Calculated properties

formula	space group	functional	E_hull [meV per atom]	crystal binding energy relative to isolated atoms [eV per atom]	crystal density [g/cm^3]	formation enthalpy with spin-orbit coupling [eV per atom]
Tl2MgSnS4	I-42m	r²SCAN+rVV10	30	3.57	5.66	-0.744